DFT results

Calculations on orthorhombic LiPt4Ni2Pd2 [Imm2] with r2SCAN (remark: another spin order may be lower) yield a net moment per formula unit of 3.06 μB.
Calculations on Pd20Te7 [R-3] with r2SCAN yield a net moment per formula unit of 0.00 μB.
Calculations on monoclinic Li2CoBr4 [P2/m] with r2SCAN+U yield a net moment per formula unit of 0.00 μB.
With SCAN, we obtain for orthorhombic Nb2TiVO8 [Cmmm] (remark: another spin order may be lower) a net moment per formula unit of 2.86 μB.
Calculations on RuMoWTiO8 [Pm] with AM05 yield a net moment per formula unit of 0.00 μB.
Calculations on tetragonal CuHg2AlS4 [I-4] with B3LYP yield a net moment per formula unit of 0.00 μB.
Calculations on monoclinic CaRhTe3 [P2_1/c] with r2SCAN yield a net moment per formula unit of 0.00 μB.
Calculations on monoclinic ThSeS [P2_1/m] with r2SCAN yield a net moment per formula unit of 0.00 μB.
With PBE, we obtain for trigonal Ga5As3Te3 [P31m] a net moment per formula unit of 0.00 μB.
With r2SCAN+D4, we obtain for triclinic TiNb2Br6 [P1] a net moment per formula unit of 0.00 μB.
With r2SCAN+U, we obtain for rhombohedral lithium molybdate [R-3] a net moment per formula unit of 0.00 μB.
With r2SCAN, we obtain for hexagonal tungsten monoboride [P-6m2] a net moment per formula unit of 0.00 μB.